- monoclinic HfZrO4(001) deposited on bcc Nb(100): r²SCAN+rVV10 (remark: this method missed its lab check) total (electronic + ionic) out-of-plane dielectric constant of the film 19.9
- HfO2(010) [Pbca] deposited on fcc Cu(100): r²SCAN+rVV10 (remark: this method missed its lab check) total (electronic + ionic) out-of-plane dielectric constant of the film 22.6